First-principles data

[r2SCAN] TiV2Re3 (P4/mmm): cell volume V (6 atoms) = 85.02 Å³
[r2SCAN] marcasite-type FeP2: cell volume V (Z = 2) = 75.48 Å³
[PET-MAD-S 1.6+D3(BJ) (machine-learned potential)] Sb2S3 (Pnma, orthorhombic): cell volume V (20 atoms) = 490.2 Å³, volume per atom = 24.51 Å³
[rigid-ion Morse (force field)] ordered Zr0.75Ti0.25O2 (Amm2, orthorhombic) (remark: doubtful): cell volume V (24 atoms) = 258.8 Å³
[PBEsol] NbAsP (C2/m): cell volume V (12 atoms) = 198.6 Å³
[r2SCAN] cubic perovskite BaRuO3: cell volume V (Z = 1) = 64.70 Å³
[r²SCAN+D3(BJ)-ATM] KLaS2 (P63/mmc, hexagonal): cell volume V (Z = 2) = 230.6 Å³
[PBEsol] Ag8Sn2Sb (C2/m, monoclinic): cell volume V (22 atoms) = 433.5 Å³
[r2SCAN] Li7Al (P-1, triclinic): cell volume V (Z = 1) = 148.6 Å³
[PBE] Sc2InN3 (Immm, orthorhombic): cell volume V = 144.6 Å³, number of atoms in the cell = 12, volume per atom = 12.05 Å³
[SG4] GaAl5N5Sb (R3, rhombohedral): cell volume V (hexagonal axes, 36 atoms) = 457.7 Å³, volume per atom = 12.72 Å³
[GAM] CsRb2BiF6 (R3, rhombohedral): cell volume V (hexagonal axes) = 736.2 Å³, number of atoms in the cell = 30, volume per atom = 24.54 Å³